Simulation summary

Task: estimate the HSE06 hybrid DFT result for monoclinic Ca2CuRh3O8 in Cm, #8.
Answer: sizes of the largest moments within atomic spheres (Cu) 0.66 μB, sizes of the largest moments within atomic spheres (Rh) 0.48 μB and sizes of the largest moments within atomic spheres (O) 0.12 μB